Computed values

RbHgZnCl5 (C2/c) by r2SCAN+rVV10 -> average net Bader charge per Rb atom 0.87 e, average net Bader charge per Hg atom 0.97 e, average net Bader charge per Zn atom 1.18 e, average net Bader charge per Cl atom -0.61 e
Pu2RuAg (P4/mmm) by r²SCAN -> average net Bader charge per Pu atom 0.98 e, average net Bader charge per Ru atom -1.27 e, average net Bader charge per Ag atom -0.70 e
Ti2Ge (P-62m) by r²SCAN -> average net Bader charge per Ti atom 1.02 e, average net Bader charge per Ge atom -2.05 e
Li4Nd3Ge4 (Immm) by r²SCAN -> average net Bader charge per Li atom 0.83 e, average net Bader charge per Nd atom 1.42 e, average net Bader charge per Ge atom -1.90 e
zinc-blende cobalt mononitride by r²SCAN -> average net Bader charge per Co atom 1.11 e, average net Bader charge per N atom -1.11 e
Y4AgO7 (C2/m) by r²SCAN -> average net Bader charge per Ag atom 0.84 e, average net Bader charge per Y atom 2.21 e, average net Bader charge per O atom -1.38 e
Ta2Se9 (C2/c) by r2SCAN+rVV10 -> average net Bader charge per Ta atom 1.61 e, average net Bader charge per Se atom -0.36 e
La8P3Se4S (R-3m) by r2SCAN+rVV10 -> average net Bader charge per La atom 1.61 e, average net Bader charge per P atom -1.88 e, average net Bader charge per Se atom -1.44 e, average net Bader charge per S atom -1.54 e
FrPbF3 (R3c) by r²SCAN -> average net Bader charge per Fr atom 0.93 e, average net Bader charge per Pb atom 1.56 e, average net Bader charge per F atom -0.83 e
Rh3Sb (P6_3/mmc) by r²SCAN -> average net Bader charge per Rh atom -0.23 e, average net Bader charge per Sb atom 0.69 e
ZrCu4Ge2 (P4_2/mnm) by r²SCAN -> average net Bader charge per Zr atom 1.59 e, average net Bader charge per Cu atom -0.08 e, average net Bader charge per Ge atom -0.64 e
LaRhGa2Al4 (P4/mmm) by r²SCAN -> average net Bader charge per La atom 1.41 e, average net Bader charge per Rh atom -4.06 e, average net Bader charge per Ga atom -1.74 e, average net Bader charge per Al atom 1.53 e
Ca2BN2F (Pnma) by r²SCAN -> average net Bader charge per Ca atom 1.58 e, average net Bader charge per B atom 2.09 e, average net Bader charge per N atom -2.19 e, average net Bader charge per F atom -0.87 e
TaSe2 (tantalum diselenide) (C2/m) by r2SCAN+rVV10 -> average net Bader charge per Ta atom 1.68 e, average net Bader charge per Se atom -0.84 e
InAl4Te7 (Pmn2_1) by r2SCAN+rVV10 -> average net Bader charge per In atom 0.65 e, average net Bader charge per Al atom 1.98 e, average net Bader charge per Te atom -1.23 e
CsCuH2 (R-3m) by r²SCAN -> average net Bader charge per Cs atom 0.73 e, average net Bader charge per Cu atom 0.25 e, average net Bader charge per H atom -0.49 e
Ba2Fe2O5 (Imma) by r2SCAN+U -> average net Bader charge per Ba atom 1.55 e, average net Bader charge per Fe atom 1.78 e, average net Bader charge per O atom -1.33 e
Rb2B10O14(OH)4·H2O (P-1) by r²SCAN -> average net Bader charge per Rb atom 0.91 e, average net Bader charge per H atom 0.64 e, average net Bader charge per B atom 2.43 e, average net Bader charge per O atom -1.58 e
ordered Hg0.5Cd0.5Po (R3m) by r2SCAN+rVV10 -> average net Bader charge per Hg atom 0.05 e, average net Bader charge per Cd atom 0.47 e, average net Bader charge per Po atom -0.26 e
Rb3NaNp2Se6 (C2/m) by r2SCAN+rVV10 -> average net Bader charge per Rb atom 0.79 e, average net Bader charge per Na atom 0.86 e, average net Bader charge per Np atom 1.94 e, average net Bader charge per Se atom -1.18 e
Tl2CoBr2F2 (C2/m) by r2SCAN+U+rVV10 -> average net Bader charge per Tl atom 0.78 e, average net Bader charge per Co atom 1.31 e, average net Bader charge per Br atom -0.65 e, average net Bader charge per F atom -0.79 e
Ge2SbSe3 (P2_1/m) by r2SCAN+rVV10 -> average net Bader charge per Ge atom 0.59 e, average net Bader charge per Sb atom 0.58 e, average net Bader charge per Se atom -0.59 e
TiCu (P4mm) by r²SCAN -> average net Bader charge per Ti atom 0.96 e, average net Bader charge per Cu atom -0.87 e
Y4P3S (I4/mmm) by r²SCAN -> average net Bader charge per Y atom 1.84 e, average net Bader charge per P atom -1.94 e, average net Bader charge per S atom -1.55 e